First-principles data

Q: What does r2SCAN+rVV10 give for At3 Ba6 Bi1 Sb2 [C2/m]?
A: The heat of formation is -1.5 eV per atom.

Task: estimate the r2SCAN+rVV10 result for melt-quenched amorphous As0.41Te0.3Ge0.29 (remark: a learned potential made the glass; its conductivities tend to be high).
Answer: Cahill-Pohl minimum thermal conductivity at 300 K 0.33 W/m·K, κ_min (Cahill-Pohl, high-T limit) 0.33 W/m·K, compressional wave velocity 2.66 km s⁻¹ and shear sound velocity 1.47 km s⁻¹

Q: What does r²SCAN give for Ag2 As4 Hg1 Se12 Tl2 Zn3 [C2]?
A: The modulus of rigidity (G) is 14 GPa and the Young's modulus (Y) is 37 GPa.

Q: What does r²SCAN give for Ag1 Pd1 Ta1 [Ama2]?
A: The calculated band gap E_g is 0.0 eV.

Q: What does r²SCAN give for Sn1 Zn2 Zr2 [Cmmm]?
A: The average Bader volume of Zr is 16.7 Å³, the average Bader volume of Zn is 17.2 Å³ and the average Bader volume of Sn is 26.3 Å³.

Task: estimate the N12 result for Hg2Zn3S2Te3 [R3m] (+3% uniaxial strain along [1-100]).
Answer: strain energy per atom 2.649 meV/atom and uniaxial stress (+ tensile, − compressive) 1.127 GPa

Task: estimate the r²SCAN result for BaMg5As4 [P-3m1] (at 300 K).
Answer: lattice thermal conductivity κ_L of an individual 100 nm crystallite along the a axis 1.3 W/m·K, b-axis κ_ph within one 100 nm crystallite 1.3 W/m·K and c-axis lattice thermal conductivity of a single 100 nm grain 1.1 W/m·K

Task: estimate the HSE06 result for Al1 Ge1 O3 [P-31m] (carriers: both).
Answer: smallest HSE06-calculated vertical energy distance from the hole band to the next band near the VB edge 0.97 eV